{"compound": "MgCsAs", "space_group": "P4/nmm, No. 129", "method": "DFT-PBE", "cell volume V [Å³]": 194.1, "number of atoms in the cell": 6}
{"compound": "NiMgSb", "space_group": "I4/mmm, No. 139", "method": "r2SCAN+rVV10", "cell volume V [Å³]": 234.5, "number of formula units Z": 4}
{"compound": "GaGeSe", "space_group": "R3̄m, No. 166", "method": "r2SCAN+rVV10", "cell volume V (hexagonal axes) [Å³]": 433.3, "number of formula units Z": 6}
{"compound": "Al₂SrLi₄N₄", "space_group": "P2₁/c, No. 14", "method": "DFT-r2SCAN", "cell volume V (Z = 4) [Å³]": 466.8}
{"compound": "Sn", "space_group": "Pm3̄m, No. 221", "method": "PET-OMat-S (machine-learned potential)", "cell volume V [Å³]": 29.43, "number of atoms in the cell": 1}
{"compound": "Bi4TeSe5", "space_group": "R3m", "method": "PET-MAD-S 1.6+D3(BJ) (machine-learned potential)", "cell volume V (hexagonal axes) [Å³]": 892.0, "number of formula units Z": 3}
{"compound": "AuNi₄Ti", "space_group": "F4̄3m, No. 216", "method": "DFT-PBEsol", "cell volume V (24 atoms) [Å³]": 290.0}
{"compound": "Al₂Cu₃Ti", "space_group": "P4/mmm, No. 123", "method": "PET-OMat-S (machine-learned potential)", "cell volume V [Å³]": 81.57, "number of formula units Z": 1}
{"compound": "TlMoO2(PO4)", "space_group": "Fddd", "method": "DFT-r2SCAN", "cell volume V [Å³]": 2161, "number of formula units Z": 16}
{"compound": "double perovskite ScNaCs₂Cl₆", "method": "DFT-r2SCAN", "cell volume V [Å³]": 1157, "number of formula units Z": 4}
{"compound": "Ni₃Co₅Ru₂", "space_group": "P3m1, No. 156", "method": "DFT-PBEsol", "cell volume V [Å³]": 111.0, "number of atoms in the cell": 10}
{"compound": "Pd₃C₂", "space_group": "C2/m, No. 12", "method": "DFT-r2SCAN", "cell volume V (Z = 32) [Å³]": 2043}
{"compound": "Ba₃SiO", "space_group": "Pm3̄m, No. 221", "method": "LC-ωPBE", "cell volume V [Å³]": 152.2, "number of formula units Z": 1}
{"compound": "In₂Co₃P₄", "space_group": "P2₁/m, No. 11", "method": "r2SCAN+rVV10", "cell volume V (72 atoms) [Å³]": 1094}
{"compound": "Ag5Hg2O6", "space_group": "C2/m", "method": "DFT-r2SCAN", "cell volume V (Z = 2) [Å³]": 487.8, "volume per atom [Å³]": 18.76}
{"compound": "Li₃ScB₂O₆", "space_group": "P312, No. 149", "method": "DFT-r2SCAN", "cell volume V (12 atoms) [Å³]": 115.0, "volume per atom [Å³]": 9.580}
{"compound": "InErF₆", "space_group": "Fm3̄m, No. 225", "method": "r2SCAN+rVV10", "cell volume V [Å³]": 594.9, "number of atoms in the cell": 32}
{"compound": "Mn3Co", "space_group": "I4/mmm", "method": "DFT-PBEsol", "remark": "doubtful", "cell volume V [Å³]": 167.1, "number of atoms in the cell": 16}
{"compound": "CsBC", "space_group": "P6̄m2, No. 187", "method": "DFT-PBEsol", "cell volume V (Z = 1) [Å³]": 43.07, "volume per atom [Å³]": 14.36}
{"compound": "GaAlN2", "space_group": "P3m1", "method": "DFT-r2SCAN", "cell volume V (4 atoms) [Å³]": 43.67}
{"compound": "Mg3ZnO4", "space_group": "Cmmm", "method": "RPBE", "cell volume V [Å³]": 162.7, "number of formula units Z": 2}
{"compound": "In3W", "space_group": "Fm-3m", "method": "PET-MAD-S 1.6 (machine-learned potential)", "cell volume V (Z = 4) [Å³]": 331.4, "volume per atom [Å³]": 20.71}
{"compound": "3C-GaP", "method": "GFN1-xTB (tight binding)", "cell volume V [Å³]": 180.2, "number of atoms in the cell": 8}
{"compound": "RhBiS", "space_group": "P213", "method": "PET-OMAD-S (machine-learned potential)", "cell volume V [Å³]": 228.6, "number of formula units Z": 4}